Simulation summary

When CsSc3Te4 (#194) is calculated with DFT (r2SCAN), the volume of the unit cell is 487.8 Å³, the number of formula units Z is 2 and the volume per atom is 30.49 Å³.

We ran DFT-PBEsol on NaSc2Ti2VN6 (#164) and found that its conventional cell volume (12 atoms) is 123.0 Å³ and its volume per atom is 10.25 Å³.

When BaSr3SiGe3 (#25) is calculated with hybrid DFT (HSE06), the unit cell volume is 237.2 Å³ and the number of atoms in the cell is 8.

When Janus SnSSe (#156) is calculated with optB88-vdW, the volume of the conventional unit cell is 76.30 Å³ and the number of formula units Z is 1.

When In2Al (#147) is calculated with DFT (r2SCAN), the unit-cell volume is 1645 Å³, the number of atoms in the cell is 72 and the volume per atom is 22.85 Å³.

We ran r2SCAN+rVV10 on Cs2BaThSe4 (#10) and found that its volume of the unit cell (Z = 1) is 299.0 Å³ and its volume per atom is 37.37 Å³.

We ran DFT-PBEsol on Ca2FePbO6 (I4/m) (remark: not the ground state) and found that its conventional cell volume is 240.2 Å³ and its number of formula units Z is 2.

We ran DFT (r2SCAN) on Rh2In2Sn (#71) and found that its cell volume V is 383.6 Å³ and its number of atoms in the cell is 20.

We ran DFT (r2SCAN) on Ca3Ce2HfP6 (#12) and found that its cell volume V is 562.1 Å³ and its number of atoms in the cell is 24.

We ran DFT (r2SCAN) on KHoIn7 (P4/mmm) and found that its unit-cell volume (Z = 1) is 251.3 Å³.

We ran r2SCAN+rVV10 on CsTh3N4 (#166) and found that its unit-cell volume (hexagonal axes, Z = 3) is 470.2 Å³.

When NaPaF6 (#84) is calculated with DFT (r2SCAN), the unit-cell volume (16 atoms) is 225.3 Å³.

We ran DFT (r2SCAN) on LiMn6Ge6 (#191) and found that its conventional cell volume (13 atoms) is 185.1 Å³.

When Sc2BiSbO8 (Immm) is calculated with hybrid DFT (HSE06), the unit cell volume (24 atoms) is 295.5 Å³.

We ran r2SCAN+rVV10 on C7H15BrN2O (#4) and found that its unit cell volume is 502.3 Å³ and its number of atoms in the cell is 52.

When CsFe2As2 (#139) is calculated with DFT (r2SCAN), the volume of the unit cell (Z = 2) is 243.2 Å³ and the volume per atom is 24.32 Å³.